[r2SCAN+rVV10] ordered Cs0.5Li0.5PuS2 [Cmcm]: energy separation to the next valence band of the same spin = 0.23 eV
[r2SCAN] ScFe4Sn6 [I-42m] (remark: metallic, and in good metals electrons carry most of the heat): B/G = 2.64, longitudinal sound velocity = 3.93 km/s, transverse elastic wave velocity v_t = 1.97 km/s, Debye-averaged speed of sound = 2.21 km/s, Debye temperature T_D = 242 K, minimum lattice contribution to the thermal conductivity = 0.59 W/m·K
[r2SCAN shifted to the HSE06 gap] MoZrO5 [C2/c]: direct absorption onset at α = 1 μm⁻¹ = 3.94 eV, calculated absorption onset relative to the band gap = 0.36 eV, direct absorption onset at α = 10 μm⁻¹ = 4.58 eV, 589 nm absorption coefficient due to k-conserving transitions = 0.00 per μm, maximum theoretical PV efficiency for a 0.5-micrometer-thick absorber (direct absorption only) = 0.2 %
[r2SCAN] Zn4Ba5 [C2/m]: theoretical density = 4.80 g/cc
[r2SCAN+rVV10] I4/mmm MoSi2(001) on P-3m1 Rb2PtC2(10-10): shortest interatomic distance across the interface = 3.22 angstrom, interface dipole = 2.79 eV
[SevenNet-l3i5 (machine-learned potential)] Sc2YLaSb2 [Imma]: bulk modulus B = 66 GPa
[HSE06] a-La18.18Hf18.18O63.64, B replacing Hf (remark: this method failed its lab check; a learned potential made the glass; the carrier often lies away from the defect): σ of ε(0/-1) − E_VBM over sites = 0.14 eV
[HSE06 + spin-orbit coupling] α-alumina [R-3c], electrons in the conduction band: S (900 K, doping 1e+18 cm⁻³) = -514 μV K⁻¹, S (900 K, doping 1e+19 cm⁻³) = -318 μV K⁻¹, S (900 K, doping 1e+20 cm⁻³) = -140 μV K⁻¹
[r2SCAN+rVV10] C2H3KN10O3 [P21/c]: n-type DOS effective mass = 15 mₑ, effective density of states in the conduction band at 300 K = 1.4e+21 cm^-3, energy of the next conduction band above the lowest one = 0.00 eV, effective mass of holes = 7.9 mₑ, m*_DOS,h = 6.8 mₑ, hole effective density of states (Nv) at 300 K = 4.4e+20 cm^-3
[r2SCAN+rVV10] Ba6As2P [P21/c]: formation energy per atom = -1.06 eV atom⁻¹
[r2SCAN] InScBi2O6 [R3]: non-SOC r2SCAN band gap = 3.42 eV
[r2SCAN] AgYLaCa [P4mm]: cell volume per atom = 31.5 Å^3/atom
[r2SCAN shifted to the HSE06 gap + spin-orbit coupling] TiS2I2 [C2/m]: calculated absorption onset relative to the band gap = 0.14 eV, direct absorption onset at α = 10 μm⁻¹ = 1.93 eV, 589 nm absorption coefficient due to k-conserving transitions = 9.2 per μm, maximum theoretical PV efficiency for a 0.5-micrometer-thick absorber (direct absorption only) = 28.2 %
[r2SCAN] AuCu3Pd2 [Cmmm]: Im ε_inter at ħω = 0.5 eV = 58, Im ε_inter at ħω = 0.75 eV = 21, Im ε_inter at ħω = 1 eV = 22, Im ε_inter at ħω = 1.25 eV = 24, Im ε_inter at ħω = 1.5 eV = 26, Im ε_inter at ħω = 2 eV = 17
[r2SCAN+rVV10] GaFe2AgTe4 [I-42m]: rigidity modulus = 15.3 GPa, Young's modulus E = 41.7 GPa, Poisson's ratio σ = 0.36, theoretical density = 5.78 g/cc, inverse volume compressibility = 49.4 GPa, A_U = 1.1
[r2SCAN] Mo2O3 [R-3c]: bulk modulus B = 294 GPa